Simulation summary

According to optPBE-vdW, CMnN2 in P-6m2 has a magnetic moment of 0.00 μB per formula unit.
At the r²SCAN level, Cu4Ni4Pt in I4/mmm shows a magnetic moment of 0.00 μB per formula unit.
At the GGA-PBEsol level, O8Ti3V in P-4m2 (remark: another spin order may be lower) shows a magnetic moment of 0.97 μB per formula unit.
At the r²SCAN level, AlCdGd3S7 in P63 (remark: the magnetic order is undecided) shows a magnetic moment of 0.00 μB per formula unit.